Crystal  Symmetry  Functional  Magnetic moment [Bohr magnetons per atom]
orthorhombic Ge1 O5 Sc2  Amm2  r2SCAN  0.0